First-principles data

Within DFT-r2SCAN, DyCo₂Si₂ (space group I4/mmm) is found to have an energy above the ground-state hull of 0.0 meV atom⁻¹, a N(E_F) of 0.43 per eV per atom, an unrenormalised electronic heat capacity coefficient of 5.00 mJ/(mol K²) and a density of 7.78 g cm⁻³.

Within r2SCAN+U, VMo2O6 (space group P42/mnm) is found to have an energy above the ground-state hull of 14 meV atom⁻¹, a N(E_F) of 0.20 per eV per atom, an unrenormalised electronic heat capacity coefficient of 4.14 mJ/(mol K²) and a density of 5.70 g cm⁻³.

Y₄RhPt₃ (space group Pmm2) was studied in DFT-r2SCAN, where its energy above the ground-state hull equals 21 meV atom⁻¹, its cohesive energy of the solid equals 6.08 eV/atom, its N(E_F) equals 0.70 per eV per atom, its unrenormalised electronic heat capacity coefficient equals 13.28 mJ/(mol K²), its density equals 9.91 g cm⁻³ and its DFT+SOC formation energy equals -1.184 eV/atom.

Rh₃Sn₂ (space group P3̄m1) was studied in DFT-r2SCAN, where its energy above the ground-state hull equals 72 meV atom⁻¹, its cohesive energy of the solid equals 4.92 eV/atom, its N(E_F) equals 0.28 per eV per atom, its unrenormalised electronic heat capacity coefficient equals 3.30 mJ/(mol K²), its density equals 10.19 g cm⁻³ and its DFT+SOC formation energy equals -0.343 eV/atom.

NiPt₁₂In₃ (space group P4/mmm) was studied in DFT-r2SCAN, where its energy above the ground-state hull equals 17 meV atom⁻¹, its cohesive energy of the solid equals 5.33 eV/atom, its N(E_F) equals 0.83 per eV per atom, its unrenormalised electronic heat capacity coefficient equals 31.2 mJ/(mol K²), its density equals 18.09 g cm⁻³ and its DFT+SOC formation energy equals -0.304 eV/atom.

Within DFT-r2SCAN, NiRhGe2 (space group Pmc21) is found to have an energy above the ground-state hull of 0.0 meV atom⁻¹, a cohesive energy of the solid of 4.88 eV/atom, a N(E_F) of 0.36 per eV per atom, an unrenormalised electronic heat capacity coefficient of 3.36 mJ/(mol K²) and a density of 8.96 g cm⁻³.

Within DFT-r2SCAN, CuMnTiS4 (space group Imma) is found to have an energy above the ground-state hull of 3 meV atom⁻¹, a cohesive energy of the solid of 4.45 eV/atom, a N(E_F) of 0.27 per eV per atom, an unrenormalised electronic heat capacity coefficient of 4.41 mJ/(mol K²) and a density of 3.94 g cm⁻³.

Zr₂Pt₂Ag (space group P4/mbm) was studied in DFT-r2SCAN, where its energy above the ground-state hull equals 93 meV atom⁻¹, its cohesive energy of the solid equals 5.99 eV/atom, its N(E_F) equals 0.70 per eV per atom, its unrenormalised electronic heat capacity coefficient equals 8.30 mJ/(mol K²), its density equals 11.87 g cm⁻³ and its DFT+SOC formation energy equals -0.863 eV/atom.

Sc₅Al (space group P4/mmm) was studied in DFT-r2SCAN, where its energy above the ground-state hull equals 64 meV atom⁻¹, its cohesive energy of the solid equals 4.09 eV/atom, its N(E_F) equals 0.56 per eV per atom, its unrenormalised electronic heat capacity coefficient equals 7.98 mJ/(mol K²) and its density equals 2.99 g cm⁻³.

Pt₅Ge₂ (space group C2/c) was studied in DFT-r2SCAN, where its energy above the ground-state hull equals 3 meV atom⁻¹, its cohesive energy of the solid equals 5.53 eV/atom, its N(E_F) equals 0.47 per eV per atom, its unrenormalised electronic heat capacity coefficient equals 7.77 mJ/(mol K²), its density equals 16.4 g cm⁻³ and its DFT+SOC formation energy equals -0.328 eV/atom.

Pd₆AgSn (space group P4/mmm) was studied in DFT-r2SCAN, where its energy above the ground-state hull equals 30 meV atom⁻¹, its cohesive energy of the solid equals 4.10 eV/atom, its N(E_F) equals 0.73 per eV per atom, its unrenormalised electronic heat capacity coefficient equals 13.68 mJ/(mol K²), its density equals 11.41 g cm⁻³ and its DFT+SOC formation energy equals -0.252 eV/atom.

BiSb₉ (space group Cm) was studied in r2SCAN+rVV10, where its energy above the ground-state hull equals 3 meV atom⁻¹, its cohesive energy of the solid equals 2.77 eV/atom, its N(E_F) equals 0.04 per eV per atom, its unrenormalised electronic heat capacity coefficient equals 0.9 mJ/(mol K²), its density equals 6.93 g cm⁻³ and its DFT+SOC formation energy equals 0.006 eV/atom.